Y6MoO12 in R-3, rhombohedral, C-on-O substitution, Wyckoff site 18f, x = 0.03, y = 0.22, z = 0.4 by r2SCAN with HSE06 band edges (remark: further charges may be stable) → ZPL (h⁺ capture at q = +3) 2.38 eV, structural relaxation energy after a defect of charge +3 captures a hole 0.77 eV, mean energy of the phonons coupled to hole capture by a centre of charge +3 72 meV, lower-bound estimate of the Huang–Rhys parameter S for hole trapping in charge state +3 10.7, classical energy barrier for hole capture by multiphonon emission at charge +3 0.83 eV, luminescence band maximum for radiative capture of a hole by the defect with charge +3 1.60 eV
chromium orthoniobate (CrNbO4) in I-4m2, tetragonal by r2SCAN+U → m_e* (∥ ab) 0.38 mₑ, c-axis electron effective mass 20 mₑ